Formula  Symmetry  Functional  Result
Hf2ZrPt  P4/mmm  r2SCAN meta-GGA  quadrupole asymmetry parameter for hafnium 0.00; zirconium electric field gradient (V_zz) 5.52 ×10²¹ V/m²; quadrupole asymmetry parameter for zirconium 0.00
K3HgNi2F9  P-3m1  r²SCAN+U  quadrupole asymmetry parameter for nickel 0.00
KMg4Mn6O15  Im-3m  r²SCAN+U  quadrupole asymmetry parameter for manganese 0.00; magnitude of the Mn quadrupole coupling constant 14.7 MHz; highest NQR transition frequency for Mn 4.40 MHz
Gd2GeAt2  P-3m1  r²SCAN+rVV10  quadrupole asymmetry parameter for astatine 0.00
Sr6PtSb2  P-62m  r²SCAN+rVV10  quadrupole asymmetry parameter for antimony 0.00
HfCuAu  I4mm  r2SCAN meta-GGA  quadrupole asymmetry parameter for hafnium 0.00; copper electric field gradient (V_zz) 1.41 ×10²¹ V/m²; quadrupole asymmetry parameter for copper 0.00
CaBi4Cu3O12  Im-3  r²SCAN+U  quadrupole asymmetry parameter for copper 0.46; magnitude of the Cu quadrupole coupling constant 35.0 MHz; highest NQR transition frequency for Cu 18.1 MHz; oxygen electric field gradient (V_zz) -9.55 ×10²¹ V/m²; quadrupole asymmetry parameter for oxygen 0.63; magnitude of the O quadrupole coupling constant 5.91 MHz
sulvanite-type copper tantalum sulfide  -  r2SCAN meta-GGA  quadrupole asymmetry parameter for sulfur 0.00; magnitude of the S quadrupole coupling constant 7.37 MHz; highest NQR transition frequency for S 3.69 MHz
Sr2MgIrO6  Fm-3m  r2SCAN meta-GGA  quadrupole asymmetry parameter for oxygen 0.05; magnitude of the O quadrupole coupling constant 4.52 MHz; highest NQR transition frequency for O 1.36 MHz
Ba3SrCa2  P4/mmm  r2SCAN meta-GGA  quadrupole asymmetry parameter for calcium 0.00
AgCuHgGeS4  I-4  r2SCAN meta-GGA  quadrupole asymmetry parameter for germanium 0.00; sulfur electric field gradient (V_zz) 11.8 ×10²¹ V/m²; quadrupole asymmetry parameter for sulfur 0.60
NiZrF6  Fm-3m  r²SCAN+U  quadrupole asymmetry parameter for fluorine 0.00
HfPt5Zn4  P4/mmm  r2SCAN meta-GGA  quadrupole asymmetry parameter for hafnium 0.00
CaYMgZn  P4mm  r2SCAN meta-GGA  quadrupole asymmetry parameter for zinc 0.00
HfRhPt4  C2/m  r2SCAN meta-GGA  quadrupole asymmetry parameter for hafnium 0.72; rhodium electric field gradient (V_zz) 2.76 ×10²¹ V/m²; quadrupole asymmetry parameter for rhodium 0.47
CaCu3Ga2Ru2O12  Pn-3  r²SCAN+U  quadrupole asymmetry parameter for gallium 0.00; magnitude of the Ga quadrupole coupling constant 2.10 MHz; highest NQR transition frequency for Ga 1.05 MHz; ruthenium electric field gradient (V_zz) -0.90 ×10²¹ V/m²; quadrupole asymmetry parameter for ruthenium 0.00; magnitude of the Ru quadrupole coupling constant 10.0 MHz
Co2AuZn3  Cmmm  r2SCAN meta-GGA  quadrupole asymmetry parameter for cobalt 0.96; magnitude of the Co quadrupole coupling constant 18.8 MHz
HfCrIr2  P4/mmm  r2SCAN meta-GGA  quadrupole asymmetry parameter for hafnium 0.00; chromium electric field gradient (V_zz) -1.59 ×10²¹ V/m²; quadrupole asymmetry parameter for chromium 0.00
HfRuIr2  P4/mmm  r2SCAN meta-GGA  quadrupole asymmetry parameter for hafnium 0.00; quadrupole asymmetry parameter for ruthenium 0.00
HfAuZn  P-6m2  r2SCAN meta-GGA  quadrupole asymmetry parameter for hafnium 0.00; zinc electric field gradient (V_zz) 8.46 ×10²¹ V/m²; quadrupole asymmetry parameter for zinc 0.00
lanthanum platinum borocarbide (LaPt2B2C)  I4/mmm  r2SCAN meta-GGA  quadrupole asymmetry parameter for carbon 0.00
LaPtSb  P6_3/mmc  r²SCAN+rVV10  quadrupole asymmetry parameter for lanthanum 0.00; antimony electric field gradient (V_zz) -14.7 ×10²¹ V/m²; quadrupole asymmetry parameter for antimony 0.00
Lu(BH4)3  Fm-3c  r2SCAN meta-GGA  quadrupole asymmetry parameter for hydrogen 0.23; magnitude of the H quadrupole coupling constant 0.119 MHz; highest NQR transition frequency for H 0.096 MHz
Rb2NaVBr6  Fm-3m  r²SCAN+U+rVV10  quadrupole asymmetry parameter for vanadium 0.00; magnitude of the V quadrupole coupling constant 9.00 MHz; highest NQR transition frequency for V 1.93 MHz; bromine electric field gradient (V_zz) 20.1 ×10²¹ V/m²; quadrupole asymmetry parameter for bromine 0.19; magnitude of the Br quadrupole coupling constant 150 MHz